According to hybrid DFT (HSE06), GeSi7O16 (P3121) has a unit-cell volume of 947.5 Å³ and a number of formula units Z of 3.
According to DFT (r2SCAN), Zn2CdS2Se (Cmc21) has a unit-cell volume of 535.8 Å³ and a number of atoms in the cell of 24.
At the DFT (LDA) level, SnGeSi2O8 (Immm) shows a unit-cell volume (24 atoms) of 220.2 Å³.
At the PBE+U level, Zn2V2O7 (C2/c) shows a unit-cell volume (Z = 4) of 619.5 Å³ and a volume per atom of 14.08 Å³.
At the HSE06+D3 level, orthorhombic SeOCl2 (Pca21, #29) shows a unit-cell volume of 415.2 Å³, a number of formula units Z of 4 and a volume per atom of 25.95 Å³.
At the r²SCAN+rVV10 level, CoMnMoO6 (P42nm) shows a unit-cell volume (Z = 2) of 180.0 Å³.
At the PET-MAD-S 1.6 (machine-learned potential) level, Sc3YGaN5 (Cmcm) shows a unit-cell volume (40 atoms) of 469.4 Å³.
At the PET-OMat-S (machine-learned potential) level, orthorhombic Sn2Ag5Hf (Pmm2, #25) shows a unit-cell volume of 158.6 Å³ and a number of formula units Z of 1.
According to DFT (PBEsol), cubic SnSrO3 has a unit-cell volume (Z = 1) of 67.00 Å³.
According to r²SCAN+SOC, tetragonal LaCaS2 (P4/mmm, #123) has a unit-cell volume of 97.97 Å³ and a number of formula units Z of 1.
According to DFT (r2SCAN), tetragonal AlPtPd2 (P4/mmm, #123) has a unit-cell volume (4 atoms) of 58.15 Å³.
According to PBE+U, orthorhombic Cr4ZrSn5O15 (Cmm2, #35) has a unit-cell volume (Z = 2) of 664.5 Å³.